Computed values

Calculations on LiAmTi2O6 (space group Pmc21, #26) with r2SCAN meta-GGA yield an oxygen 2p occupation number per atom of 4.9 and an occupied O 2p band centre relative to the VBM of -4.03 eV.